Calculated properties

triclinic C11H10F3IN2O3S (P-1, triclinic) | r2SCAN+rVV10 | shortest C–H bond length: 1.08 Å | shortest C–F bond length: 1.34 Å | shortest C–N bond length: 1.34 Å | shortest O–S bond length: 1.45 Å | shortest N–I bond length: 2.25 Å